First-principles data

Sr2Al2Ge3 [C2/m] by r²SCAN → spectral reflectance R(λ) at 450 nm 45 %, spectral reflectance R(λ) at 550 nm 42 %, spectral reflectance R(λ) at 633 nm 40 %, spectral reflectance R(λ) at 650 nm 40 %
Pd6Cu5Au [Cmmm] by r²SCAN → spectral reflectance R(λ) at 450 nm 56 %, spectral reflectance R(λ) at 550 nm 61 %, spectral reflectance R(λ) at 633 nm 63 %, spectral reflectance R(λ) at 650 nm 64 %